Rb2LaNb2O7Cl (space group P4/mmm), electrons / HSE06 with spin–orbit coupling / (S²σ/τ)_max at T = 300 K 5.9 ×10¹⁰ W/(m K² s) / (S²σ/τ)_max at T = 600 K 14 ×10¹⁰ W/(m K² s) / (S²σ/τ)_max at T = 900 K 21 ×10¹⁰ W/(m K² s)
BaCuGaF6 (space group C2), electrons / r2SCAN with spin–orbit coupling / (S²σ/τ)_max at T = 300 K 3.4 ×10¹⁰ W/(m K² s) / (S²σ/τ)_max at T = 600 K 9.6 ×10¹⁰ W/(m K² s) / (S²σ/τ)_max at T = 900 K 17 ×10¹⁰ W/(m K² s)
B2 strontium sulphide, electrons / HSE06 with spin–orbit coupling / maximum power factor divided by relaxation time at 300 K with a Seebeck coefficient magnitude of at least 100 μV/K 10 ×10¹⁰ W/(m K² s)
TlBS2 (space group R-3m), electrons / r2SCAN with spin–orbit coupling / (S²σ/τ)_max at T = 300 K 8.9 ×10¹⁰ W/(m K² s) / (S²σ/τ)_max at T = 600 K 13 ×10¹⁰ W/(m K² s) / (S²σ/τ)_max at T = 900 K 13 ×10¹⁰ W/(m K² s)
La2O2(O2) (space group C2/m), electrons / r2SCAN with spin–orbit coupling / (S²σ/τ)_max at T = 300 K 15 ×10¹⁰ W/(m K² s) / (S²σ/τ)_max at T = 600 K 33 ×10¹⁰ W/(m K² s) / (S²σ/τ)_max at T = 900 K 42 ×10¹⁰ W/(m K² s)
Ruddlesden–Popper Ba3Zr2O7, electrons / HSE06 with spin–orbit coupling / (S²σ/τ)_max at T = 300 K 5.5 ×10¹⁰ W/(m K² s) / (S²σ/τ)_max at T = 600 K 15 ×10¹⁰ W/(m K² s) / (S²σ/τ)_max at T = 900 K 33 ×10¹⁰ W/(m K² s)
BaLa2ZnS5 (space group I4/mcm), electrons / HSE06 with spin–orbit coupling / (S²σ/τ)_max at T = 300 K 3.1 ×10¹⁰ W/(m K² s) / (S²σ/τ)_max at T = 600 K 9.2 ×10¹⁰ W/(m K² s) / (S²σ/τ)_max at T = 900 K 16 ×10¹⁰ W/(m K² s)
ZrBr (space group R-3m), holes / HSE06 with spin–orbit coupling / (S²σ/τ)_max at T = 300 K 6.9 ×10¹⁰ W/(m K² s) / (S²σ/τ)_max at T = 600 K 9.2 ×10¹⁰ W/(m K² s) / (S²σ/τ)_max at T = 900 K 9.5 ×10¹⁰ W/(m K² s)
antiperovskite Sc3TlC, holes / HSE06 with spin–orbit coupling / (S²σ/τ)_max at T = 300 K 7.0 ×10¹⁰ W/(m K² s) / (S²σ/τ)_max at T = 600 K 22 ×10¹⁰ W/(m K² s) / (S²σ/τ)_max at T = 900 K 37 ×10¹⁰ W/(m K² s)
BaSrHfZrO6 (space group P21), holes / r2SCAN with spin–orbit coupling / (S²σ/τ)_max at T = 300 K 31 ×10¹⁰ W/(m K² s) / (S²σ/τ)_max at T = 600 K 54 ×10¹⁰ W/(m K² s) / (S²σ/τ)_max at T = 900 K 64 ×10¹⁰ W/(m K² s)
Ca4Se3S (space group P4/mmm), holes / r2SCAN with spin–orbit coupling / (S²σ/τ)_max at T = 300 K 5.6 ×10¹⁰ W/(m K² s) / (S²σ/τ)_max at T = 600 K 14 ×10¹⁰ W/(m K² s) / (S²σ/τ)_max at T = 900 K 23 ×10¹⁰ W/(m K² s)
LaZnSn (space group P63/mmc), electrons / HSE06 with spin–orbit coupling / (S²σ/τ)_max at T = 600 K 7.1 ×10¹⁰ W/(m K² s) / (S²σ/τ)_max at T = 900 K 12 ×10¹⁰ W/(m K² s)
CaZrN2 (space group R-3m), holes / HSE06 with spin–orbit coupling / (S²σ/τ)_max at T = 300 K 6.3 ×10¹⁰ W/(m K² s) / (S²σ/τ)_max at T = 600 K 18 ×10¹⁰ W/(m K² s) / (S²σ/τ)_max at T = 900 K 42 ×10¹⁰ W/(m K² s)
Ba2GaSnAs (space group P21/m), electrons / HSE06 with spin–orbit coupling / (S²σ/τ)_max at T = 300 K 14 ×10¹⁰ W/(m K² s) / (S²σ/τ)_max at T = 600 K 30 ×10¹⁰ W/(m K² s) / (S²σ/τ)_max at T = 900 K 40 ×10¹⁰ W/(m K² s)
spinel MgRh2O4 (space group Fd-3m), holes / r2SCAN with spin–orbit coupling (remark: The undoped crystal's own electrons and holes change the coefficient by 10 μV/K or more up to 10¹⁸ per cm³ at 900 K, and the second set's often at heavier doping and lower temperature too. Those values hang on the gap, and on giving electrons and holes the same relaxation time. r2SCAN usually makes a gap too narrow. HSE06 gives these bands a gap of 3.12 eV; The holes are so heavy that they may hop rather than move in bands, which the calculation assumes) / (S²σ/τ)_max at T = 300 K 17 ×10¹⁰ W/(m K² s) / (S²σ/τ)_max at T = 600 K 18 ×10¹⁰ W/(m K² s) / (S²σ/τ)_max at T = 900 K 16 ×10¹⁰ W/(m K² s)
ordered Ga0.875Al0.125As (space group F-43m), holes / HSE06 with spin–orbit coupling / maximum power factor divided by relaxation time at 300 K with a Seebeck coefficient magnitude of at least 100 μV/K 6.1 ×10¹⁰ W/(m K² s) / maximum power factor divided by relaxation time at 600 K with a Seebeck coefficient magnitude of at least 100 μV/K 28 ×10¹⁰ W/(m K² s)
Sr2Ca2Bi2Se (space group I4/mmm), electrons / r2SCAN with spin–orbit coupling (remark: The undoped crystal's own electrons and holes change the coefficient by 10 μV/K or more up to 10¹⁸ per cm³ at 900 K, and the second set's often at heavier doping and lower temperature too. Those values hang on the gap, and on giving electrons and holes the same relaxation time. r2SCAN usually makes a gap too narrow. HSE06 gives these bands a gap of 0.48 eV) / (S²σ/τ)_max at T = 600 K 18 ×10¹⁰ W/(m K² s) / (S²σ/τ)_max at T = 900 K 31 ×10¹⁰ W/(m K² s)
ruthenium(III) bromide (space group Pmmn), electrons / r2SCAN with spin–orbit coupling (remark: The undoped crystal's own electrons and holes change the coefficient by 10 μV/K or more up to 10¹⁹ per cm³ at 300 K, up to 10²⁰ at 600 K and up to 10²¹ at 900 K, and the second set's often at heavier doping and lower temperature too. Those values hang on the gap, and on giving electrons and holes the same relaxation time. r2SCAN usually makes a gap too narrow. HSE06 gives these bands a gap of 1.11 eV) / (S²σ/τ)_max at T = 300 K 12 ×10¹⁰ W/(m K² s) / (S²σ/τ)_max at T = 600 K 18 ×10¹⁰ W/(m K² s) / (S²σ/τ)_max at T = 900 K 17 ×10¹⁰ W/(m K² s)
CuAuAl2O4 (space group P-6m2), electrons / HSE06 with spin–orbit coupling / maximum power factor divided by relaxation time at 300 K with a Seebeck coefficient magnitude of at least 100 μV/K 4.6 ×10¹⁰ W/(m K² s) / maximum power factor divided by relaxation time at 600 K with a Seebeck coefficient magnitude of at least 100 μV/K 15 ×10¹⁰ W/(m K² s)
CuSbF6 (space group Fm-3m), electrons / r2SCAN with spin–orbit coupling (remark: The undoped crystal's own electrons and holes change the coefficient by 10 μV/K or more up to 10²⁰ per cm³ at 300 K, up to 10²⁰ at 600 K and up to 10²⁰ at 900 K, and the second set's often at heavier doping and lower temperature too. Those values hang on the overlap, and on giving electrons and holes the same relaxation time. r2SCAN can close a real gap. HSE06 gives these bands a gap of 0.42 eV) / (S²σ/τ)_max at T = 300 K 2.7 ×10¹⁰ W/(m K² s) / (S²σ/τ)_max at T = 600 K 6.1 ×10¹⁰ W/(m K² s) / (S²σ/τ)_max at T = 900 K 10 ×10¹⁰ W/(m K² s)
Rb2LiPO4 (space group Cmc21), electrons / r2SCAN with spin–orbit coupling / (S²σ/τ)_max at T = 300 K 2.9 ×10¹⁰ W/(m K² s) / (S²σ/τ)_max at T = 600 K 7.9 ×10¹⁰ W/(m K² s) / (S²σ/τ)_max at T = 900 K 14 ×10¹⁰ W/(m K² s)
arsenic(V) sulfide (space group C2/c), holes / r2SCAN with spin–orbit coupling / (S²σ/τ)_max at T = 300 K 13 ×10¹⁰ W/(m K² s) / (S²σ/τ)_max at T = 600 K 28 ×10¹⁰ W/(m K² s) / (S²σ/τ)_max at T = 900 K 41 ×10¹⁰ W/(m K² s)
C12H8FeN10 (space group C2/m), holes / r2SCAN with spin–orbit coupling / (S²σ/τ)_max at T = 300 K 15 ×10¹⁰ W/(m K² s) / (S²σ/τ)_max at T = 600 K 21 ×10¹⁰ W/(m K² s) / (S²σ/τ)_max at T = 900 K 21 ×10¹⁰ W/(m K² s)
MgZn3Se4 (space group P-43m), electrons / HSE06 with spin–orbit coupling / (S²σ/τ)_max at T = 300 K 1.6 ×10¹⁰ W/(m K² s) / (S²σ/τ)_max at T = 600 K 4.3 ×10¹⁰ W/(m K² s) / (S²σ/τ)_max at T = 900 K 7.7 ×10¹⁰ W/(m K² s)
Ca4BiAsO (space group I4mm), electrons / HSE06 with spin–orbit coupling / (S²σ/τ)_max at T = 300 K 4.2 ×10¹⁰ W/(m K² s) / (S²σ/τ)_max at T = 600 K 14 ×10¹⁰ W/(m K² s) / (S²σ/τ)_max at T = 900 K 26 ×10¹⁰ W/(m K² s)
clinosafflorite (cobalt diarsenide), electrons / r2SCAN with spin–orbit coupling (remark: The undoped crystal's own electrons and holes change the coefficient by 10 μV/K or more up to 10¹⁸ per cm³ at 300 K, up to 10²⁰ at 600 K and up to 10²⁰ at 900 K, and the second set's often at heavier doping and lower temperature too. Those values hang on the gap, and on giving electrons and holes the same relaxation time. r2SCAN usually makes a gap too narrow. HSE06 gives these bands a gap of 0.28 eV) / (S²σ/τ)_max at T = 300 K 38 ×10¹⁰ W/(m K² s) / (S²σ/τ)_max at T = 600 K 85 ×10¹⁰ W/(m K² s) / (S²σ/τ)_max at T = 900 K 110 ×10¹⁰ W/(m K² s)
samarium mononitride (space group Fm-3m), electrons / HSE06 / (S²σ/τ)_max at T = 300 K 8.6 ×10¹⁰ W/(m K² s) / (S²σ/τ)_max at T = 600 K 23 ×10¹⁰ W/(m K² s) / (S²σ/τ)_max at T = 900 K 41 ×10¹⁰ W/(m K² s)
strontium arsenide (space group Pnma), holes / HSE06 with spin–orbit coupling / (S²σ/τ)_max at T = 300 K 4.6 ×10¹⁰ W/(m K² s) / (S²σ/τ)_max at T = 600 K 12 ×10¹⁰ W/(m K² s) / (S²σ/τ)_max at T = 900 K 17 ×10¹⁰ W/(m K² s)